When MnFe5 [Cm] is calculated with r²SCAN, the E above hull is 149 meV/atom, the energy of cohesion is 4.28 eV per atom, the DOS at the Fermi level is 0.67 per eV per atom, the Sommerfeld constant without mass enhancement is 9.54 mJ/(mol K²) and the density is 7.35 g/cc. When Ba₃Ag [Immm, #71] is calculated with r²SCAN, the E above hull is 43 meV/atom, the energy of cohesion is 2.34 eV per atom, the DOS at the Fermi level is 0.82 per eV per atom, the Sommerfeld constant without mass enhancement is 7.76 mJ/(mol K²) and the density is 4.40 g/cc. When Hg₂Ge₂As₃P [C2, #5] is calculated with r²SCAN+rVV10, the E above hull is 44 meV/atom, the energy of cohesion is 2.78 eV per atom, the DOS at the Fermi level is 0.002 per eV per atom, the Sommerfeld constant without mass enhancement is 0.032 mJ/(mol K²), the density is 6.86 g/cc and the heat of formation with spin-orbit effects included is -0.010 eV per atom. When DyPtAs [P63/mmc] is calculated with r²SCAN (remark: 4f levels left out), the E above hull is 0.0 meV/atom, the DOS at the Fermi level is 0.22 per eV per atom, the Sommerfeld constant without mass enhancement is 1.53 mJ/(mol K²), the density is 11.97 g/cc and the heat of formation with spin-orbit effects included is -1.369 eV per atom. When Mg₂Pd₂Bi [P4/mbm, #127] is calculated with r²SCAN, the E above hull is 107 meV/atom, the energy of cohesion is 3.26 eV per atom, the DOS at the Fermi level is 0.37 per eV per atom, the Sommerfeld constant without mass enhancement is 4.30 mJ/(mol K²), the density is 8.31 g/cc and the heat of formation with spin-orbit effects included is -0.453 eV per atom. When Ca₃Ga₃Si₂ [Cmcm, #63] is calculated with r²SCAN, the E above hull is 39 meV/atom, the energy of cohesion is 3.56 eV per atom, the DOS at the Fermi level is 0.31 per eV per atom, the Sommerfeld constant without mass enhancement is 5.92 mJ/(mol K²) and the density is 3.53 g/cc. When GeTe [R-3m] is calculated with r²SCAN+rVV10, the E above hull is 0.0 meV/atom, the energy of cohesion is 3.35 eV per atom, the DOS at the Fermi level is 0.03 per eV per atom, the Sommerfeld constant without mass enhancement is 0.16 mJ/(mol K²), the density is 5.84 g/cc and the heat of formation with spin-orbit effects included is -0.061 eV per atom. As measured, GeTe (R3m) has a cohesive energy of 589 kJ/mol, or 3.05 eV per atom (heats of formation), a Sommerfeld coefficient of 1.32 mJ/(mol K²) (low-temperature calorimetry), a density of 6.14 g/cm³ and a formation enthalpy of -33.4 kJ/mol (298 K). We ran r²SCAN on CrPt₃Cu₂ [Cmmm, #65] and found that its E above hull is 2 meV/atom, its energy of cohesion is 5.01 eV per atom, its DOS at the Fermi level is 0.65 per eV per atom, its Sommerfeld constant without mass enhancement is 9.18 mJ/(mol K²), its density is 15.4 g/cc and its heat of formation with spin-orbit effects included is -0.271 eV per atom. When CaNiPt3B [Cmmm] is calculated with r²SCAN, the E above hull is 64 meV/atom, the energy of cohesion is 5.63 eV per atom, the DOS at the Fermi level is 0.47 per eV per atom, the Sommerfeld constant without mass enhancement is 6.60 mJ/(mol K²), the density is 12.51 g/cc and the heat of formation with spin-orbit effects included is -0.617 eV per atom. When LaY₂Co₉ [R-3m, #166] is calculated with r²SCAN, the E above hull is 72 meV/atom, the energy of cohesion is 4.59 eV per atom, the DOS at the Fermi level is 0.86 per eV per atom, the Sommerfeld constant without mass enhancement is 24.2 mJ/(mol K²) and the density is 7.76 g/cc. When Lu₃Ni₇B₂ [P6₃/mmc, #194] is calculated with r²SCAN, the E above hull is 0.0 meV/atom, the energy of cohesion is 5.37 eV per atom, the DOS at the Fermi level is 0.45 per eV per atom, the Sommerfeld constant without mass enhancement is 12.7 mJ/(mol K²) and the density is 10.54 g/cc. When ScZrZn₂Ga₂ [P-3m1, #164] is calculated with r²SCAN, the E above hull is 22 meV/atom, the energy of cohesion is 3.62 eV per atom, the DOS at the Fermi level is 0.39 per eV per atom, the Sommerfeld constant without mass enhancement is 5.58 mJ/(mol K²) and the density is 6.57 g/cc. We ran r²SCAN on SrNiPdGa [R3m] and found that its E above hull is 55 meV/atom, its energy of cohesion is 3.86 eV per atom, its DOS at the Fermi level is 0.50 per eV per atom, its Sommerfeld constant without mass enhancement is 4.72 mJ/(mol K²) and its density is 6.43 g/cc. When Fe₂PdAl₂B₂ [Cmmm, #65] is calculated with r²SCAN, the E above hull is 31 meV/atom, the energy of cohesion is 5.18 eV per atom, the DOS at the Fermi level is 0.27 per eV per atom, the Sommerfeld constant without mass enhancement is 4.41 mJ/(mol K²) and the density is 6.60 g/cc. When ZrV₂Mo [Immm, #71] is calculated with r²SCAN, the E above hull is 171 meV/atom, the energy of cohesion is 5.08 eV per atom, the DOS at the Fermi level is 1.04 per eV per atom, the Sommerfeld constant without mass enhancement is 9.80 mJ/(mol K²) and the density is 7.18 g/cc. We ran r²SCAN on Cu₃As (copper(I) arsenide) [P-3m1, #164] and found that its E above hull is 59 meV/atom, its energy of cohesion is 3.58 eV per atom, its DOS at the Fermi level is 0.27 per eV per atom, its Sommerfeld constant without mass enhancement is 2.52 mJ/(mol K²) and its density is 7.98 g/cc. When Cu3As (cubic, I-43d) is measured, the density is 8 g/cm³. When Mg₁₆Al₁₂Si [Cm, #8] is calculated with r²SCAN, the E above hull is 36 meV/atom, the energy of cohesion is 2.59 eV per atom, the DOS at the Fermi level is 0.37 per eV per atom, the Sommerfeld constant without mass enhancement is 25.2 mJ/(mol K²) and the density is 2.18 g/cc. When Sr₃Ga₁₁ [Immm, #71] is calculated with r²SCAN, the E above hull is 94 meV/atom, the energy of cohesion is 3.01 eV per atom, the DOS at the Fermi level is 0.33 per eV per atom, the Sommerfeld constant without mass enhancement is 11.1 mJ/(mol K²) and the density is 5.75 g/cc. When Sc₆In₅Al [Cmmm, #65] is calculated with r²SCAN, the E above hull is 7 meV/atom, the energy of cohesion is 3.85 eV per atom, the DOS at the Fermi level is 0.55 per eV per atom, the Sommerfeld constant without mass enhancement is 15.5 mJ/(mol K²) and the density is 5.53 g/cc. When Mg5In2 [Cmcm] is calculated with r²SCAN, the E above hull is 22 meV/atom, the energy of cohesion is 2.00 eV per atom, the DOS at the Fermi level is 0.36 per eV per atom, the Sommerfeld constant without mass enhancement is 5.95 mJ/(mol K²) and the density is 3.67 g/cc. We ran r²SCAN+U on Ca₅Cr₃O₁₂ [Pnma, #62] and found that its E above hull is 13 meV/atom, its DOS at the Fermi level is 0.27 per eV per atom, its Sommerfeld constant without mass enhancement is 12.6 mJ/(mol K²) and its density is 3.30 g/cc. When La6Ni2Cu [Immm] is calculated with r²SCAN, the E above hull is 29 meV/atom, the energy of cohesion is 4.24 eV per atom, the DOS at the Fermi level is 0.91 per eV per atom, the Sommerfeld constant without mass enhancement is 19.26 mJ/(mol K²) and the density is 6.69 g/cc. We ran r²SCAN on Sc₅Ag₄Zn [P4/mmm, #123] and found that its E above hull is 0.0 meV/atom, its energy of cohesion is 3.60 eV per atom, its DOS at the Fermi level is 0.69 per eV per atom, its Sommerfeld constant without mass enhancement is 16.3 mJ/(mol K²) and its density is 6.11 g/cc. We ran r²SCAN on MnNiPtAl [F-43m] and found that its E above hull is 28 meV/atom, its energy of cohesion is 4.98 eV per atom, its DOS at the Fermi level is 0.61 per eV per atom, its Sommerfeld constant without mass enhancement is 5.80 mJ/(mol K²), its density is 10.36 g/cc and its heat of formation with spin-orbit effects included is -0.682 eV per atom.